[r2SCAN+D3(BJ)] TeSeO₄ (space group Pmc2₁) (remark: doubtful): hole mass (harmonic mean over directions) = 3.603 m_e
[DFT (r2SCAN)] Sc2Ge (space group P4/nmm), (001) surface, 14.8 Å film: density of states within about 0.2 eV of the Fermi level = 0.520 states/eV per atom
[r2SCAN+rVV10 with HSE06 band edges] P42/mnm MgF2(110) on P42/mnm TiO2(110), fit 4: valence offset (film less substrate) = -2.81 eV, conduction offset (film less substrate) = 3.45 eV
[DFT (r2SCAN)] BaPbAg₂Te₂F₂ (space group P4mm): mean electron mass = 0.87 m_e
[DFT (r2SCAN)] alpha-Al2O3 (space group R-3c), Cl on O's site next to Ge on Al's site: lowest energy found relative to the nearest pair (charge +2, 3.22 Å apart) = -0.21 eV, lowest energy found relative to the nearest pair (charge +2, 3.43 Å apart) = -0.19 eV, lowest energy found relative to the nearest pair (charge +2, 3.56 Å apart) = -0.18 eV, lowest energy found relative to the nearest pair (charge +2, 3.86 Å apart) = -0.17 eV, lowest energy found relative to the nearest pair (charge +2, 4.16 Å apart) = -0.22 eV, lowest energy found relative to the nearest pair (charge +2, 4.33 Å apart) = -0.30 eV
[r2SCAN+rVV10] AgHgI2 (space group P-1): hole mass (at 20° from a) = 0.73 m_e, hole mass (at 4° from [11−1]) = 0.99 m_e, hole mass (at 9° from [1−1−1]) = 2.9 m_e
[DFT (r2SCAN)] Cd₃HgS₃Te (space group Cm): energy of formation = -0.60 eV/atom
[r2SCAN+rVV10] Bi₂B₉SeS₈ (space group P3̄m1): density = 4.07 g/cm³, energy above competing phases = 59 meV/atom, cohesive energy = 4.84 eV/atom
[r2SCAN+rVV10] Ba₆Zn₆ZrS₁₄ (space group I4/mcm): energy above hull = 0.0 meV/atom, cohesive energy = 4.44 eV/atom, density = 4.47 g/cm³
[r2SCAN+rVV10] (H3O)ReO4 (space group P-1): hole mass (at 13° from [1−11]) = 4.1 m_e, hole mass (at 8° from [11−1]) = 6.0 m_e, hole mass (at 13° from [1−1−1]) = 17 m_e
[r2SCAN+U+rVV10] Cs3LiCr2Cl9 (space group C2/m): net moment = 0.47 μB/atom
[HSEsol] Hf₅Os₄Co (space group P4/mmm), -1.5% biaxial strain parallel to (001) (remark: doubtful): density of states within about 0.2 eV of the Fermi level = 0.222 states/eV per atom
[hybrid DFT (HSE06)] SrCeScO₄ (space group Cmc2₁): theoretical band gap = 3.93 eV
[DFT (r2SCAN)] Zr₉N₈ (space group I4/mmm): energy of formation = -1.84 eV/atom
[hybrid DFT (HSE06)] YP₃O₉ (space group Cc): theoretical least direct gap = 7.71 eV, theoretical band gap with spin-orbit coupling = 7.66 eV
[r2SCAN+rVV10 with HSE06 band edges] rhombohedral NaLuS₂(101̄4) grown on tetragonal CuAlS₂(110): valence offset (film less substrate) = -1.14 eV, conduction offset (film less substrate) = -1.02 eV